Computed values

With PET-OMat-S+D3(BJ) (machine-learned potential), we obtain for CdHg$_4$STe$_4$ in Imm2 a conventional cell volume (20 atoms) of 658.8 Å³.
With LDA, we obtain for Mg$_2$HgCd$_3$S$_3$Te$_3$ in P31m a unit cell volume of 332.9 Å³ and a number of atoms in the cell of 12.
Calculations on Zr5Se4 in I4/m with PBEsol yield a conventional cell volume (18 atoms) of 385.4 Å³ and a volume per atom of 21.41 Å³.
With r2SCAN, we obtain for S6O17 in P1 a unit-cell volume (46 atoms) of 665.2 Å³.
With r2SCAN+rVV10, we obtain for BaInAlTe4 in P4/nbm a unit-cell volume of 519.1 Å³ and a number of atoms in the cell of 14.
With SevenNet-0 (machine-learned potential), we obtain for Eu$_2$PBr in R$\bar{3}$m a cell volume V (hexagonal axes) of 355.2 Å³ and a number of atoms in the cell of 12.
Calculations on SrLa$_2$S$_2$F$_4$ in I4/mmm with PET-MAD-S 1.6 (machine-learned potential) yield a unit cell volume of 325.8 Å³ and a number of formula units Z of 2.
Calculations on body-centered cubic Li with AM05 yield a cell volume (2 atoms) of 40.31 Å³ and a volume per atom of 20.16 Å³.
Calculations on LiFe$_2$F$_5$ (lithium iron fluoride) in Fddd with r2SCAN+U yield a volume of the unit cell (64 atoms) of 870.4 Å³ and a volume per atom of 13.60 Å³.
With PBEsol, we obtain for Ca$_2$ScTaO$_6$ (calcium scandium tantalum oxide) in P4/mmm a cell volume V of 128.2 Å³ and a number of formula units Z of 1.
With BEEF-vdW, we obtain for W$_4$Ru$_5$Al intermetallic in P4/mmm a cell volume of 148.0 Å³ and a number of formula units Z of 1.
Calculations on InGaSb$_2$ (indium gallium antimonide) in Ima2 with PET-MAD-S 1.6 (machine-learned potential) yield a volume of the unit cell of 1023 Å³ and a number of formula units Z of 8.
With HSE06, we obtain for BaSr$_2$ZrSn$_2$O$_9$ in P3m1 a cell volume V (15 atoms) of 207.1 Å³ and a volume per atom of 13.81 Å³.
With vdW-DF3-opt2, we obtain for NaB$_3$O$_5$ in P2$_1$/c a volume of the conventional unit cell (108 atoms) of 1192 Å³.
With PET-OMat-S (machine-learned potential), we obtain for Mn$_2$CuGa intermetallic in P4/mmm a unit cell volume (Z = 1) of 52.30 Å³.
With LDA, we obtain for CaSnO3 in R3m a cell volume V (hexagonal axes, Z = 3) of 193.4 Å³.
Calculations on Al$_2$SnSe (aluminum tin selenide) in I$\bar{4}$2d with r2SCAN+D3(BJ) yield a cell volume V of 424.3 Å³ and a number of formula units Z of 4.
With WC, we obtain for Rb2PbCl4 in C2/m a cell volume V of 449.3 Å³ and a number of atoms in the cell of 14.
Calculations on Lu$_2$(CN$_2$)$_3$ in P6/mmm with r2SCAN yield a unit cell volume (11 atoms) of 184.1 Å³.
With optB88-vdW, we obtain for BeZnO$_2$ (beryllium zinc oxide) in P3m1 a cell volume V (Z = 1) of 38.09 Å³.
With vdW-DF-cx, we obtain for vaesite (NiS$_2$) a conventional cell volume (Z = 4) of 171.7 Å³ and a volume per atom of 14.31 Å³.
With r2SCAN+rVV10, we obtain for MgGeBi$_2$ in R3m a conventional cell volume (hexagonal axes, Z = 12) of 1393 Å³.
With PBEsol, we obtain for monoclinic Co$_3$Se$_4$ a unit cell volume (14 atoms) of 214.3 Å³.
Calculations on ZnMnGe$_2$O$_6$ in P2$_1$/c with r2SCAN+U yield a unit cell volume of 487.6 Å³ and a number of formula units Z of 4.
With r2SCAN, we obtain for CoRh2Be in P4/mmm a cell volume V (4 atoms) of 46.56 Å³ and a volume per atom of 11.64 Å³.
With r2SCAN, we obtain for MgHfOsSn in F-43m a volume of the unit cell of 281.8 Å³, a number of formula units Z of 4 and a volume per atom of 17.61 Å³.
With r2SCAN, we obtain for CaAg$_4$P$_2$ (calcium silver phosphide) in Cmmm a unit cell volume (Z = 2) of 257.2 Å³.
With HSEsol, we obtain for ZrAu$_2$ intermetallic in I4/mmm a unit cell volume (6 atoms) of 109.0 Å³.
Calculations on FeCr(PO$_4$)$_2$ in R3 with r2SCAN+U yield a volume of the unit cell (hexagonal axes) of 1260 Å³, a number of atoms in the cell of 108 and a volume per atom of 11.67 Å³.
With PET-OMat-S (machine-learned potential), we obtain for Ti3MoRu2 in P4/mmm a unit cell volume of 90.09 Å³, a number of atoms in the cell of 6 and a volume per atom of 15.02 Å³.
Calculations on LuYIr6B4 in P6/mmm with PBE yield a unit-cell volume (12 atoms) of 161.9 Å³.
With SevenNet-0 (machine-learned potential), we obtain for SnO$_2$ (tin oxide) in P6$_2$22 a unit cell volume of 210.5 Å³ and a number of atoms in the cell of 9.